{"formula": "Li3YB2O6", "sg": "P2_1/c, No. 14", "xc": "r²SCAN with spin–orbit coupling", "valence-band spin-splitting energy [meV]": 0.00, "spin-splitting coefficient αVB [eV Å]": 0.00, "spin splitting ΔCB [meV]": 0.00, "spin-splitting coefficient αCB [eV Å]": 0.00}
{"formula": "LuSI", "sg": "Pmmn, No. 59", "xc": "r²SCAN with spin–orbit coupling", "valence-band spin-splitting energy [meV]": 0.00, "spin-splitting coefficient αVB [eV Å]": 0.00, "spin splitting ΔCB [meV]": 0.00, "spin-splitting coefficient αCB [eV Å]": 0.00}
{"formula": "C14H10F6N6", "sg": "C2/c", "xc": "r²SCAN with spin–orbit coupling", "valence-band spin-splitting energy [meV]": 0.00, "spin-splitting coefficient αVB [eV Å]": 0.00, "spin splitting ΔCB [meV]": 0.00, "spin-splitting coefficient αCB [eV Å]": 0.00}
{"formula": "Mg2AgCs3Br8", "sg": "P-3m1, No. 164", "xc": "r²SCAN with spin–orbit coupling", "valence-band spin-splitting energy [meV]": 0.00, "spin-splitting coefficient αVB [eV Å]": 0.00, "spin splitting ΔCB [meV]": 0.00, "spin-splitting coefficient αCB [eV Å]": 0.00}
{"formula": "ferroelectric RbH2PO4", "sg": "Fdd2", "xc": "r²SCAN with spin–orbit coupling", "valence-band spin-splitting energy [meV]": 0.00, "spin splitting ΔCB [meV]": 0.00}
{"formula": "CuYSrTe2Se", "sg": "Cmcm, No. 63", "xc": "r²SCAN with spin–orbit coupling", "valence-band spin-splitting energy [meV]": 0.00, "spin-splitting coefficient αVB [eV Å]": 0.00, "spin splitting ΔCB [meV]": 0.00, "spin-splitting coefficient αCB [eV Å]": 0.00}
{"formula": "Cd2Ba2O2TeSe", "sg": "P3m1, No. 156", "xc": "r²SCAN with spin–orbit coupling", "valence-band spin-splitting energy [meV]": 0.00, "spin splitting ΔCB [meV]": 0.00, "spin-splitting coefficient αCB [eV Å]": 0.18}
{"formula": "AgSnVO5", "sg": "C2/c", "xc": "r²SCAN with spin–orbit coupling", "valence-band spin-splitting energy [meV]": 0.00, "spin-splitting coefficient αVB [eV Å]": 0.00, "spin splitting ΔCB [meV]": 0.00, "spin-splitting coefficient αCB [eV Å]": 0.00}
{"formula": "Tl3SCl", "sg": "C2/m", "xc": "r²SCAN with spin–orbit coupling", "valence-band spin-splitting energy [meV]": 0.00, "spin-splitting coefficient αVB [eV Å]": 0.00, "spin splitting ΔCB [meV]": 0.00, "spin-splitting coefficient αCB [eV Å]": 0.00}
{"formula": "MgTlSbCl6", "sg": "P312, No. 149", "xc": "r²SCAN with spin–orbit coupling", "valence-band spin-splitting energy [meV]": 0.00, "spin-splitting coefficient αVB [eV Å]": 0.06, "spin splitting ΔCB [meV]": 260}
{"formula": "Ba3Bi2O6", "sg": "I4/mmm", "xc": "r²SCAN with spin–orbit coupling", "valence-band spin-splitting energy [meV]": 0.00, "spin-splitting coefficient αVB [eV Å]": 0.00, "spin splitting ΔCB [meV]": 0.00, "spin-splitting coefficient αCB [eV Å]": 0.00}
{"formula": "AcTl2CsCl6", "sg": "R3, No. 146", "xc": "r²SCAN with spin–orbit coupling", "valence-band spin-splitting energy [meV]": 1, "spin-splitting coefficient αVB [eV Å]": 0.06, "spin splitting ΔCB [meV]": 180, "spin-splitting coefficient αCB [eV Å]": 0.78}
{"formula": "NaGe2N3", "sg": "Cmc2_1, No. 36", "xc": "r²SCAN with spin–orbit coupling", "valence-band spin-splitting energy [meV]": 5, "spin splitting ΔCB [meV]": 0.00}
{"formula": "C5H6Br2N2", "sg": "Cmce", "xc": "r²SCAN with spin–orbit coupling", "valence-band spin-splitting energy [meV]": 0.00, "spin-splitting coefficient αVB [eV Å]": 0.00, "spin splitting ΔCB [meV]": 0.00, "spin-splitting coefficient αCB [eV Å]": 0.00}
{"formula": "TlKCsCl3", "sg": "P2_1/m, No. 11", "xc": "r²SCAN with spin–orbit coupling", "valence-band spin-splitting energy [meV]": 0.00, "spin-splitting coefficient αVB [eV Å]": 0.00, "spin splitting ΔCB [meV]": 0.00, "spin-splitting coefficient αCB [eV Å]": 0.00}
{"formula": "MgAgF3", "sg": "Pnma, No. 62", "xc": "r²SCAN with spin–orbit coupling", "valence-band spin-splitting energy [meV]": 0.00, "spin-splitting coefficient αVB [eV Å]": 0.00, "spin splitting ΔCB [meV]": 0.00, "spin-splitting coefficient αCB [eV Å]": 0.00}
{"formula": "Rb3Sb2Br9", "sg": "P-3m1, No. 164", "xc": "r²SCAN with spin–orbit coupling", "valence-band spin-splitting energy [meV]": 0.00, "spin-splitting coefficient αVB [eV Å]": 0.00, "spin splitting ΔCB [meV]": 0.00, "spin-splitting coefficient αCB [eV Å]": 0.00}
{"formula": "wurtzite InN", "xc": "r²SCAN with spin–orbit coupling", "valence-band spin-splitting energy [meV]": 1, "spin splitting ΔCB [meV]": 0.00, "spin-splitting coefficient αCB [eV Å]": 0.21}
{"formula": "Mg2PoSe", "sg": "I-42d, No. 122", "xc": "r²SCAN with spin–orbit coupling", "valence-band spin-splitting energy [meV]": 0.00, "spin splitting ΔCB [meV]": 0.00}
{"formula": "Al4CdSb4S", "sg": "R3m, No. 160", "xc": "r²SCAN with spin–orbit coupling", "valence-band spin-splitting energy [meV]": 0.00, "spin splitting ΔCB [meV]": 2, "spin-splitting coefficient αCB [eV Å]": 0.21}
{"formula": "In3SiF7", "sg": "Cm", "xc": "r²SCAN with spin–orbit coupling", "valence-band spin-splitting energy [meV]": 3, "spin splitting ΔCB [meV]": 2}
{"formula": "BaTeS2", "sg": "Imm2, No. 44", "xc": "r²SCAN with spin–orbit coupling", "valence-band spin-splitting energy [meV]": 12, "spin-splitting coefficient αVB [eV Å]": 0.34, "spin splitting ΔCB [meV]": 160}
{"formula": "MgB4", "sg": "Pnma, No. 62", "xc": "r²SCAN with spin–orbit coupling", "valence-band spin-splitting energy [meV]": 0.00, "spin-splitting coefficient αVB [eV Å]": 0.00, "spin splitting ΔCB [meV]": 0.00, "spin-splitting coefficient αCB [eV Å]": 0.00}
{"formula": "PdRbCsF4", "sg": "Pmmm, No. 47", "xc": "r²SCAN with spin–orbit coupling", "valence-band spin-splitting energy [meV]": 0.00, "spin-splitting coefficient αVB [eV Å]": 0.00, "spin splitting ΔCB [meV]": 0.00, "spin-splitting coefficient αCB [eV Å]": 0.00}